[HSE06 hybrid DFT] Ba2Hg3Ga in Pmm2: conventional cell volume = 189.0 Å³, number of atoms in the cell = 6
[PW91] fcc iron in Fm-3m (remark: not the ground state): unit-cell volume (4 atoms) = 42.61 Å³
[PET-OMat-S (machine-learned potential)] ordered Mo0.5W0.5Ir2Al in P4/mmm: unit cell volume = 115.2 Å³, number of atoms in the cell = 8
[r2SCAN meta-GGA] Li2CaAsP in Cm: cell volume V (Z = 6) = 541.1 Å³, volume per atom = 18.04 Å³
[PET-OMat-S (machine-learned potential)] CaB2GeO6 in R-3: cell volume V (hexagonal axes, Z = 3) = 311.1 Å³, volume per atom = 10.37 Å³
[r2SCAN meta-GGA] AgGaSi3H2Br3 in C2/m: unit cell volume (Z = 4) = 885.2 Å³, volume per atom = 22.13 Å³
[DFT (PBEsol)] Cs2AgPbBr5Cl in I4mm: volume of the unit cell = 672.1 Å³, number of formula units Z = 2
[r2SCAN+U] Ni19O21 in C2/m: unit cell volume = 752.8 Å³, number of formula units Z = 2
[optB88-vdW] hcp zirconium: unit cell volume (2 atoms) = 46.83 Å³
[SevenNet-l3i5 (machine-learned potential)] YScAgIn in F-43m: unit cell volume = 383.1 Å³, number of formula units Z = 4
[DFT-LDA] TiIrCoAl in F-43m: unit cell volume = 206.1 Å³, number of formula units Z = 4
[SevenNet-0 (machine-learned potential)] MgCu2GeO4 in I-4: cell volume V = 195.9 Å³, number of formula units Z = 2
[r2SCAN meta-GGA] Bi2P3N7 in P-421m: unit cell volume = 292.3 Å³, number of atoms in the cell = 24
[PET-OMat-S (machine-learned potential)] LaRu2P2 in I4/mmm: conventional cell volume (Z = 2) = 178.0 Å³
[MACE-MPA-0 (machine-learned potential)] SrGeP2O8 in C2/m: cell volume = 308.0 Å³, number of formula units Z = 2
[r2SCAN+rVV10] A15 Ta3Sn: unit cell volume (Z = 2) = 146.9 Å³, volume per atom = 18.36 Å³
[r2SCAN meta-GGA] Pd4Pt2Sn in C2/m: unit cell volume (14 atoms) = 218.0 Å³
[PET-OMat-S (machine-learned potential)] MgNi2 in Pnma: cell volume (Z = 4) = 151.9 Å³, volume per atom = 12.66 Å³
[SevenNet-0 (machine-learned potential)] lithium scandium tetrafluoride (LiScF4) in R-3m: cell volume V (hexagonal axes, 18 atoms) = 206.3 Å³
[DFT (PBEsol)] Ga2NSb in P3m1: conventional cell volume = 74.98 Å³, number of formula units Z = 1
[r2SCAN meta-GGA] AgCu3Mo2Te8 in C2: conventional cell volume = 837.2 Å³, number of atoms in the cell = 28, volume per atom = 29.90 Å³
[MACE-MPA-0 (machine-learned potential)] TiCoGe2 in P4/mmm: cell volume = 55.56 Å³, number of atoms in the cell = 4
[r2SCAN meta-GGA] LuAg4Sc3S8 in R3m: unit cell volume (hexagonal axes) = 1022 Å³, number of formula units Z = 3
[SevenNet-l3i5 (machine-learned potential)] RuSb4 in C2221: cell volume = 516.5 Å³, number of formula units Z = 4
[r2SCAN meta-GGA] MnFeRh14 in P4/mmm: volume of the conventional unit cell = 218.7 Å³, number of formula units Z = 1
[r2SCAN meta-GGA] LaCo2Al9 in Cmc21: unit cell volume = 800.2 Å³, number of atoms in the cell = 48
[r2SCAN meta-GGA] Mg3ZnSi2 in Pn-3m: cell volume V = 241.0 Å³, number of formula units Z = 2
[HSE06 hybrid DFT] CuAgCdGeSTe3 in P1: volume of the conventional unit cell = 224.3 Å³, number of formula units Z = 1
[HSEsol] ZnNiF6 in R-3: cell volume V (hexagonal axes, 24 atoms) = 264.5 Å³
[HSE06 hybrid DFT] zirconium germanate (ZrGeO4) in Cmmm: unit cell volume = 132.6 Å³, number of atoms in the cell = 12
[DFT (PBEsol)] rutile HfO2 in P42/mnm: cell volume = 74.02 Å³, number of atoms in the cell = 6, volume per atom = 12.34 Å³
[DFT (PBEsol)] L10 iron palladium: unit-cell volume = 26.32 Å³, number of atoms in the cell = 2